| formula | symmetry | functional | remark | result |
|---|---|---|---|---|
| Co-Ni-Cu compound Co3Ni3Cu10 | Cmmm | PBEsol | another spin order may be lower | net moment 5.61 μB/formula unit |
| hafnium(IV) selenide | R-3m | rev-vdW-DF2 | - | total magnetic moment per formula unit 0.00 μB |
| TlAg7Cr8Zr8S32 | Fmm2 | r²SCAN | - | net magnetic moment 0.00 μB/formula unit |
| Bi2HBO5 | Cm | r²SCAN | - | total magnetic moment per formula unit 0.00 μB |
| Ba3Ni2PdO9 (barium nickel palladium oxide) | P63/mmc | r2SCAN+U | - | total magnetic moment per formula unit 0.00 μB |
| CeCd3 | I4/mmm | SCAN+rVV10 | another spin order may be lower | magnetic moment 1.11 μB per formula unit |
| hexagonal Y2O2S | P-3m1 | r²SCAN | - | total spin moment 0.00 μB per formula unit |
| ZrTaSi2PS | P4/nmm | r²SCAN | - | net moment 0.00 μB/formula unit |
| Ce2O(CN2)2 | C2/c | r²SCAN | - | magnetic moment per formula unit 2.00 μB |
| Cr2HfO5 (chromium hafnium oxide) | C2/c | r²SCAN | another spin order may be lower | net moment per formula unit 6.0 μB |
| ZnPdPt2O6 (zinc palladium platinum oxide) | Cmmm | r²SCAN | - | total magnetic moment 0.00 μB per formula unit |
| Cr-Fe-Ni compound Cr4Fe3Ni | P-4m2 | r²SCAN | doubtful; another spin order may be lower | magnetic moment 4.10 μB/formula unit |
| PrCuO3 (praseodymium copper oxide) | R-3c | r2SCAN+SOC | other calculations of this phase find no net moment | total magnetization per formula unit 1.85 Bohr magnetons |
| infinite-layer CaCuO2 | - | r²SCAN | - | total magnetic moment 0.00 μB/formula unit |
| Co-Mn compound CoMn | Pm-3m | r²SCAN | - | net magnetic moment 4.05 μB per formula unit |
| Sc-Nb-Co compound ScNbCo2 | P4/mmm | r²SCAN | - | magnetic moment 2.13 μB per formula unit |